Simulation summary

At the r2SCAN with spin–orbit coupling level, monoclinic C2H8N10 (P2_1/c) shows a r²SCAN energy gap with spin-orbit interaction of 4.46 eV.
At the r2SCAN with spin–orbit coupling level, trigonal TlInGeF6 (P3m1) shows a r²SCAN energy gap with spin-orbit interaction of 3.73 eV.
According to r2SCAN with spin–orbit coupling, tetragonal Cs2PdHg2H4 (I4/mmm) has a r²SCAN energy gap with spin-orbit interaction of 0.44 eV.
According to r2SCAN with spin–orbit coupling, Cs4AuHCl2 (P2/m) has a r²SCAN energy gap with spin-orbit interaction of 2.67 eV.
According to r2SCAN with spin–orbit coupling, monoclinic Na2PdP2O7 (C2/c) has a r²SCAN energy gap with spin-orbit interaction of 1.95 eV.
According to r2SCAN with spin–orbit coupling, orthorhombic CsCuS (Cmcm) has a r²SCAN energy gap with spin-orbit interaction of 1.72 eV.
At the r2SCAN with spin–orbit coupling level, tetragonal Cs2SrSnBr6 (P4/mmm) shows a r²SCAN energy gap with spin-orbit interaction of 1.21 eV.
At the r2SCAN with spin–orbit coupling level, monoclinic C22H10F6 (P2_1/c) shows a r²SCAN energy gap with spin-orbit interaction of 2.57 eV.